Ba2SnP2 (space group P21/c)
functional: r2SCAN+rVV10
volume: 31 Å³/atom